Computed values

We ran DFT (r2SCAN) on cubic CrMn$_2$Co [Fm$\bar{3}$m] and found that its reflectance at 450 nm is 56 %, its reflectance at 550 nm is 55 %, its reflectance at 633 nm is 55 % and its reflectance at 650 nm is 54 %.
We ran HSE06+D3(BJ) on monoclinic copper(III) fluoride [C2/m] ((001) biaxial strain, ε = -1.6%) and found that its maximum atom-resolved spin moment is 1.286 μB, its E$_{strain}$ is 3.293 meV per atom and its mean in-plane stress σ$_∥$ (positive = tensile) is -2.727 GPa.
When hexagonal HfMnCo$_2$B$_2$ [P6/mmm] is calculated with DFT (r2SCAN), the ΔH$_f$ is -0.43 eV atom⁻¹.
When PdCu5Au6 [Cmmm] is calculated with DFT (r2SCAN), the interband part of Im ε(ω) at a photon energy of 3 eV is 8.1 and the interband part of Im ε(ω) at a photon energy of 5 eV is 4.8.
We ran DFT (r2SCAN) on monoclinic BiGaCr$_2$S$_6$ [P2$_1$/m] and found that its Ga NQCC (absolute value) is 18.2 MHz and its highest zero-field quadrupole resonance frequency of the Ga nuclei is 10.1 MHz.
When monoclinic Li$_3$FeO$_4$ [P2/c] is calculated with r2SCAN+U, the m$_h$* (∥ b) is 1.7 mₑ, the m*$_h$ (∥ [101]) is 1.9 mₑ and the hole effective mass along a direction 2° from [10$\bar{1}$] is 24 mₑ.
When tetragonal FeCo$_3$ [I4/mmm] is calculated with DFT (r2SCAN), the ΔH$_f$ is -0.03 eV atom⁻¹.
We ran PET-MAD-S 1.6 (machine-learned potential) on orthorhombic AlB$_3$N$_2$As$_2$ [Cmm2] and found that its bulk modulus B$_0$ is 158 GPa.
We ran r2SCAN+rVV10 on La2AuTe [Cmcm] and found that its interband part of Im ε(ω) at a photon energy of 3 eV is 5.0 and its interband part of Im ε(ω) at a photon energy of 5 eV is 8.7.
We ran r2SCAN shifted to the HSE06 gap on tetragonal NaGdMo$_2$O$_8$ [I$\bar{4}$] and found that its static index of refraction (electronic only) is 2.10, its high-frequency relative permittivity is 4.40, its refractive index at a wavelength of 589 nm is 2.15, its long-wavelength Δn is 0.065, its birefringence at a wavelength of 589 nm is 0.070 and its ν$_d$ is 27.
When orthorhombic LaAg$_2$Al [Pnma] is calculated with DFT (r2SCAN), the unscreened plasma energy of the conduction electrons is 2.32 eV, the lowest unscreened intraband plasma energy over electric-field directions is 2.26 eV, the lowest plasmon frequency is 11.25 eV, the negative of the ratio of the real to the imaginary part of the permittivity at 633 nm is 0.26, the solar absorptance α$_s$ (opaque) is 40 % and the visible light transmittance of a 10 nm film is 25 %.
We ran DFT (r2SCAN) on monoclinic CsFe$_2$Cl$_8$ [C2/m] and found that its ⟨μ$_{spin}$(Fe)⟩ including induced moments is 4.48 μB.